Simulation summary

Sc-Mg-Zn compound Sc2MgZn (No. 123); AM05; unit cell volume: 82.23 Å³; number of formula units Z: 1; volume per atom: 20.56 Å³
CaPr2Sc2O7 (Cmc21); r2SCAN+rVV10; volume of the unit cell (48 atoms): 656.6 Å³
Tl2BaTiS4 (thallium barium titanium sulfide) (No. 31); r2SCAN+rVV10; unit cell volume (16 atoms): 489.9 Å³
Mg-Cu-Ag compound Mg6CuAg5 (No. 65); r²SCAN; unit-cell volume (24 atoms): 421.7 Å³; volume per atom: 17.57 Å³
Ca3SnS (calcium tin sulfide) (No. 221); GGA-PBE; unit cell volume: 150.0 Å³; number of formula units Z: 1; volume per atom: 30.00 Å³
KNdTe2 (potassium neodymium telluride) (No. 166); r2SCAN+rVV10; unit cell volume (hexagonal axes): 444.5 Å³; number of atoms in the cell: 12
TaRu2Al5 (I4/mmm); HSE06; cell volume V: 237.2 Å³; number of atoms in the cell: 16
La-Au-Zn-Sn compound La2Au4Zn3Sn (No. 115); r²SCAN; unit-cell volume (10 atoms): 215.1 Å³; volume per atom: 21.51 Å³
FrMo2O6 (francium molybdenum oxide) (No. 227); r2SCAN+U; unit cell volume (72 atoms): 1104 Å³; volume per atom: 15.34 Å³
Ba3Lu2Se6 (barium lutetium selenide) (No. 139); r2SCAN-L; unit cell volume: 723.4 Å³; number of atoms in the cell: 22; volume per atom: 32.88 Å³
WPdSi2 (tungsten palladium silicide) (No. 123); PET-OMAD-S (machine-learned potential); unit-cell volume: 55.17 Å³; number of formula units Z: 1
MgRu2Ge (Cmcm); r²SCAN; volume of the conventional unit cell (16 atoms): 236.2 Å³; volume per atom: 14.76 Å³
YGa4AlN6 (yttrium gallium aluminum nitride) (No. 156); PET-OMAD-S (machine-learned potential); unit cell volume (Z = 1): 146.5 Å³
WMoB2 (tungsten molybdenum boride) (No. 109); r²SCAN; cell volume V: 165.0 Å³; number of formula units Z: 4
LiEuAs (lithium europium arsenide) (No. 194); GGA-PBE; conventional cell volume: 132.5 Å³; number of atoms in the cell: 6
Cu2Ta3PS4 (No. 6); LDA; cell volume: 309.8 Å³; number of atoms in the cell: 20; volume per atom: 15.49 Å³